DFT results

- ordered W0.5Mo0.5S2 in Cmm2, molybdenum self-interstitial (Mo_i): r²SCAN+rVV10 with HSE06 band edges zero-phonon energy for hole capture at a centre of charge 0 0.86 eV, lattice reorganization energy λ (h⁺ capture, initial q = 0) 0.12 eV, mean phonon energy Eph for capture of a hole by the 0 charge state 30 meV, lower limit on the Huang–Rhys factor for hole capture by a center of charge 0 4.0, classical hole capture barrier (q = 0) 1.17 eV, Eem (radiative h⁺ capture, initial charge 0) 0.74 eV
- AgCd2GaO4 in I-42m: r²SCAN real part of the dielectric function at 633 nm 4.4, Im(ε) at 633 nm 1.7
- MgMnCu4Zn2 in P4/mmm: SCAN net magnetic moment μ 0.0 μ_B/atom
- Ti2PdSn in P4/mmm: r²SCAN size of the spin moment per titanium atom with spin-orbit interaction included 0.88 μ_B, spin contribution to the total magnetic moment with SOC 2.27 μB per formula unit
- ZrNb3C3 in R3m: N12 computed VBM–CBM gap 0.0 eV
- Ru2Si in Fm-3m, under 8 GPa: LDA (remark: without LO-TO splitting) ω_max(Γ) 435 1/cm
- NiSnGe in Pnma: r²SCAN unscreened Drude plasma energy 5.54 eV, smallest principal Drude plasma energy ħω_p 5.37 eV, lowest bulk plasmon energy 16.05 eV, LSPR quality factor −ε′/ε″ (λ = 633 nm) 0.02, solar absorptance of an opaque sample 37 %, T_vis of a 10 nm film 15 %
- (010) SrCu2GeSe4 surface in Ama2: r²SCAN E_surf 0.5 J/m^2